{"compound": "monoclinic Ba₆Se₃SBr₂", "space_group": "C2/m", "method": "HSE06", "calculated electronic band gap [eV]": 0.00}
{"compound": "monoclinic La₂SiO₅(010)/monoclinic Zn₂V₂O₇(021) interface", "method": "r2SCAN+rVV10 with HSE06 band edges", "valence band offset (La₂SiO₅ relative to Zn₂V₂O₇) [eV]": 0.600, "conduction band offset (La₂SiO₅ relative to Zn₂V₂O₇) [eV]": 3.39}
{"compound": "monoclinic Na₄SrSi₂Te₆", "space_group": "C2", "method": "r2SCAN+rVV10 shifted to the HSE06 gap", "calculated optical absorption onset relative to E_g [eV]": 0.35, "direct absorption edge (α = 10 μm⁻¹) [eV]": 3.26, "direct-transition absorption coefficient α(589 nm) [per μm]": 0.00, "ideal solar cell efficiency for a 0.5 μm thick absorber with direct absorption only [%]": 4.7}
{"compound": "SrGaSi", "space_group": "Pmmm", "method": "optPBE-vdW", "min. optical phonon freq. at Γ (imag. as negative) [cm⁻¹]": -37.65}